zinc telluride (ZnTe) (F-43m, no. 216) / BLYP / volume of the unit cell (8 atoms) 252.8 Å³ / volume per atom 31.60 Å³
Zn4GaSi (Pmmm, no. 47) / GGA-PBEsol / volume of the unit cell (6 atoms) 89.16 Å³
Na2YScTe4 (P2/m, no. 10) / PET-OMat-S (machine-learned potential) / volume of the unit cell (8 atoms) 246.4 Å³
CrPdPt2 (P4/mmm, no. 123) / r²SCAN / volume of the unit cell 58.92 Å³ / number of atoms in the cell 4